DFT results

Formula, Symmetry, Theory, Result
ScGaO3, Cm, DFT (PBE), unit cell volume (Z = 4) 232.2 Å³
BaMnBiF, P4/nmm, r2SCAN meta-GGA, conventional cell volume 205.1 Å³; number of atoms in the cell 8
Fe2Rh8Zn2SnPb3, I4/mmm, r2SCAN meta-GGA, unit-cell volume 497.2 Å³; number of atoms in the cell 32
K3YNb2O8, "P-3m1, no. 164", r²SCAN+D3(BJ), volume of the conventional unit cell (Z = 1) 240.5 Å³
L10 NiFe, -, CHGNet 0.3.0 (machine-learned potential), conventional cell volume 22.38 Å³; number of formula units Z 1; volume per atom 11.19 Å³
Au3AlRh2S6, "C2/m, no. 12", PET-OMAD-S (machine-learned potential), conventional cell volume 444.9 Å³; number of formula units Z 2
NiV2Ge2, "C2/m, no. 12", SevenNet-l3i5 (machine-learned potential), volume of the conventional unit cell 274.5 Å³; number of atoms in the cell 20
Mg2Rh3In, "Cmmm, no. 65", optB88-vdW, unit cell volume (Z = 2) 187.7 Å³
MgYCu2, "Fm-3m, no. 225", HSE06 hybrid DFT, volume of the unit cell 298.2 Å³; number of atoms in the cell 16
HfWTi2O8, "Cmmm, no. 65", r2SCAN meta-GGA, unit cell volume 268.8 Å³; number of formula units Z 2
Nb5MnAu4, "P4/mmm, no. 123", r2SCAN meta-GGA, unit-cell volume (10 atoms) 168.3 Å³
TlSn2Cl5, "I4/mcm, no. 140", r²SCAN+rVV10, cell volume V 868.5 Å³; number of formula units Z 4
NaCd(NO2)3, "R3, no. 146", r2SCAN meta-GGA, "cell volume (hexagonal axes, Z = 3) 446.5 Å³; volume per atom 13.53 Å³"
Lu2YS4, "C2/m, no. 12", DFT (PBEsol), conventional cell volume 311.9 Å³; number of atoms in the cell 14
BaCaMg4Sb4, "P2/m, no. 10", rSCAN, cell volume (10 atoms) 306.4 Å³
PrTi2Al20, "Fd-3m, no. 227", r2SCAN meta-GGA, cell volume 3132 Å³; number of formula units Z 8; volume per atom 17.02 Å³